{"compound": "(3 1 0) Mn5SiO12 surface", "space_group": "Cmmm", "method": "r2SCAN+U", "specific surface energy [J m⁻²]": 1.46}
{"compound": "(1 1 0) Cu7Ag surface", "space_group": "Fm-3m", "system": "half a plane of Cu termination above Cu3Ag", "method": "DFT (r2SCAN)", "specific surface energy [J m⁻²]": 1.58}